Computed values

crystal  symmetry  theory  result
NiPd3Ge2  Ibam  r²SCAN  resistivity times mean free path along worst axis 37.7 ×10⁻¹⁶ Ω m²
La6CoIrAu2  P21/c  r²SCAN  resistivity times mean free path along worst axis 32.3 ×10⁻¹⁶ Ω m²
rhombohedral AmNaS$_{2}$  R$\bar{3}$m, rhombohedral  r²SCAN  resistivity times mean free path along worst axis 103 ×10⁻¹⁶ Ω m²; spin polarisation of current 100 %
Pd8GeBi2  Immm  r²SCAN  resistivity times mean free path along worst axis 23.3 ×10⁻¹⁶ Ω m²
tetragonal PtIr$_{2}$Nb$_{3}$  P4/mmm, tetragonal  r²SCAN  resistivity times mean free path along worst axis 8.82 ×10⁻¹⁶ Ω m²
Mn3Pt4Cu  Pmmm  r²SCAN  resistivity times mean free path along worst axis 22.8 ×10⁻¹⁶ Ω m²; spin polarisation of current 32 %
monoclinic CrGeTe$_{6}$  C2/m, monoclinic  r2SCAN+rVV10  resistivity times mean free path along worst axis 145 ×10⁻¹⁶ Ω m²; spin polarisation of current 6 %
tetragonal InIr$_{5}$Sc$_{2}$Si$_{2}$  P4/mbm, tetragonal  r²SCAN  resistivity times mean free path along worst axis 105 ×10⁻¹⁶ Ω m²
tetragonal Ga$_{4}$Ag$_{4}$Cu  I4/mmm, tetragonal  r²SCAN  resistivity times mean free path along worst axis 12.9 ×10⁻¹⁶ Ω m²
tetragonal ZnAu$_{3}$Cu$_{12}$  P4/mmm, tetragonal  r²SCAN  resistivity times mean free path along worst axis 8.56 ×10⁻¹⁶ Ω m²
orthorhombic AgCo$_{2}$La$_{4}$  Cmcm, orthorhombic  r²SCAN  resistivity times mean free path along worst axis 49.3 ×10⁻¹⁶ Ω m²
tetragonal Ga$_{3}$Pt$_{12}$Mo  P4/mmm, tetragonal  r²SCAN  resistivity times mean free path along worst axis 32.5 ×10⁻¹⁶ Ω m²; spin polarisation of current 16 %
monoclinic Ru$_{2}$Sc$_{2}$C$_{3}$  C2/m, monoclinic  r²SCAN  resistivity times mean free path along worst axis 25.0 ×10⁻¹⁶ Ω m²
tetragonal AlPt$_{12}$Mg$_{3}$  P4/mmm, tetragonal  r²SCAN  resistivity times mean free path along worst axis 11.7 ×10⁻¹⁶ Ω m²
Ba2Mg15Ag2  R-3m  r²SCAN  resistivity times mean free path along worst axis 26.1 ×10⁻¹⁶ Ω m²
orthorhombic GaCuNi$_{14}$  Amm2, orthorhombic  r²SCAN  resistivity times mean free path along worst axis 10.1 ×10⁻¹⁶ Ω m²; spin polarisation of current 52 %
rhombohedral GaIn$_{2}$Pd$_{4}$Ca  R$\bar{3}$m, rhombohedral  r²SCAN  resistivity times mean free path along worst axis 20.3 ×10⁻¹⁶ Ω m²
orthorhombic Mo$_{10}$U$_{5}$B$_{24}$  Pmmn, orthorhombic  r²SCAN  resistivity times mean free path along worst axis 110 ×10⁻¹⁶ Ω m²
tetragonal Ag$_{2}$ScSr  P4/mmm, tetragonal  r²SCAN  resistivity times mean free path along worst axis 14.1 ×10⁻¹⁶ Ω m²
tetragonal AgPd$_{2}$Ca$_{3}$  P4/mmm, tetragonal  r²SCAN  resistivity times mean free path along worst axis 21.0 ×10⁻¹⁶ Ω m²
hexagonal Pd$_{6}$Sb$_{2}$P  P$\bar{6}$2m, hexagonal  r²SCAN  resistivity times mean free path along worst axis 13.2 ×10⁻¹⁶ Ω m²
Zr2VZnN  P4/mmm  r²SCAN  resistivity times mean free path along worst axis 101 ×10⁻¹⁶ Ω m²
Ba2Pd4GaGe3  P-4m2  r²SCAN  resistivity times mean free path along worst axis 27.5 ×10⁻¹⁶ Ω m²
tetragonal Ir$_{6}$CoCr  P4/mmm, tetragonal  r²SCAN  resistivity times mean free path along worst axis 7.11 ×10⁻¹⁶ Ω m²; spin polarisation of current -32 %
tetragonal InIrNi$_{2}$B  P4/mmm, tetragonal  r²SCAN  resistivity times mean free path along worst axis 15.9 ×10⁻¹⁶ Ω m²
orthorhombic CuPdMg$_{2}$Ge$_{2}$  Ibam, orthorhombic  r²SCAN  resistivity times mean free path along worst axis 15.8 ×10⁻¹⁶ Ω m²
HfTiAs2  P-6m2  r²SCAN  resistivity times mean free path along worst axis 40.7 ×10⁻¹⁶ Ω m²
monoclinic Bi$_{3}$Au$_{2}$Ag$_{4}$  C2/m, monoclinic  r²SCAN  resistivity times mean free path along worst axis 20.5 ×10⁻¹⁶ Ω m²
Hf6ZnAl  P4/mmm  r²SCAN  resistivity times mean free path along worst axis 15.7 ×10⁻¹⁶ Ω m²
monoclinic Bi$_{4}$Pt$_{3}$Rh  P2/m, monoclinic  r²SCAN  resistivity times mean free path along worst axis 14.0 ×10⁻¹⁶ Ω m²
rhombohedral TiZr$_{3}$Sc$_{3}$N$_{8}$  R$\bar{3}$m, rhombohedral  r²SCAN  resistivity times mean free path along worst axis 26.2 ×10⁻¹⁶ Ω m²
Mg2Ni5ZnB2  P4/mbm  r²SCAN  resistivity times mean free path along worst axis 19.2 ×10⁻¹⁶ Ω m²